Calculated properties

DFT-r2SCAN run on a-In0.69Zn0.18Hf0.13O1.48 (remark: a learned potential made the glass) finished: εs = 17.726
PBEsol+DMFT run on D022 TiAl3 finished: largest screened d-shell local moment in the paramagnetic phase = 0.153 μB, largest instantaneous d-electron local moment = 1.669 μB, quasiparticle mass enhancement factor m*/mb = 1.136
r2SCAN+rVV10 run on C20H19Br in Pc, No. 7 finished: EFG tensor eigenvalue Vzz for Br = 72.9 ×10²¹ V/m², ηQ(Br) = 0.09, magnitude of CQ(Br) = 544 MHz, highest nuclear quadrupole resonance frequency of bromine = 272 MHz
r2SCAN+rVV10 run on C6N4 in P21/c, No. 14, (011) surface finished: specific surface energy = 0.15 J/m2
DFT-r2SCAN run on CdMnAl4Se8 in P-4, No. 81 finished: maximum atomic magnetic moment μ_max = 4.34 μB, saturation magnetisation μ_0M_s = 0.00 T, FM stabilisation energy against the most favourable competing order = -3 meV per magnetic atom
DFT-r2SCAN run on Hf4ZnInN2 in P-6m2, No. 187 finished: dNN(Hf–N) = 2.23 Å, dNN(Hf–Zn) = 2.88 Å, dNN(Hf–In) = 3.08 Å
r2SCAN+rVV10 run on Mg(O2)F2 in C2/m, No. 12 finished: formation energy = -2.27 eV/atom
r2SCAN+rVV10 run on Pnma GeSe(100) on P-3m1 HfS2(0001) finished: work of separation = 0.318 J/m2, shortest nearest-neighbour distance across the interface = 3.25 Å, interface dipole Δ = -0.555 eV
PET-MAD-S 1.6 (machine-learned potential) run on BaAgCuSi in R3m finished: formation energy = -0.22 eV/atom
DFT-r2SCAN run on SnNb2O6 in R3, No. 146 finished: calculated band gap of the nonpolar reference structure = 2.41 eV
r2SCAN+U run on Ge2VO6 in P21/c, No. 14 finished: mean net atomic charge of Ge from Bader analysis = 2.54 e, mean net atomic charge of V from Bader analysis = 2.26 e, mean net atomic charge of O from Bader analysis = -1.22 e
DFT-r2SCAN run on Fe3Ir in P4/mmm, 193Ir Mössbauer spectrum finished: Ir Mössbauer isomer shift with respect to iridium metal = 0.70 mm/s
r2SCAN+rVV10 run on Cd0.244Pb0.756S in Fm-3m, No. 225, random substitutional alloy finished: average Pb–S bond length = 2.96 Å, average Cd–S bond length = 2.79 Å
Boltzmann equation in PET-MAD, on a structure that the potential relaxed and DFT didn't run on FeRuP8 in P-1, No. 2, temperature: 300 finished: mean LTC at 300 K (phonon Boltzmann equation, machine-learned force field) = 25.72 W/m-K, largest eigenvalue of the κl tensor at 300 K (MLIP + BTE) = 29.92 W/m-K, lattice thermal conductivity along the least conductive direction at 300 K (BTE, machine-learned potential) = 21.04 W/m-K, ratio of maximum to minimum directional lattice thermal conductivity at 300 K from the Boltzmann transport equation with a machine learning interatomic potential = 1.42, orientation-averaged phonon thermal conductivity at 300 K excluding phonon-isotope scattering (BTE with MLIP force constants) = 26.64 W/m-K, MLIP-predicted mean relative line width of the phonon modes at 300 K from the Peierls-Boltzmann equation = 0.46 %
DFT-r2SCAN run on Ca3Pt7Au2 in R-3m, No. 166 finished: imaginary part of the interband dielectric function at 3 eV = 11, imaginary part of the interband dielectric function at 5 eV = 5.6
DFT-r2SCAN run on Sm2O2Te in I4/mmm, No. 139, at 300 K finished: median speed of heat-carrying phonons along the highest-κ direction = 1.9 km s⁻¹, median lifetime of phonons carrying heat along the best-conducting direction = 4.8 ps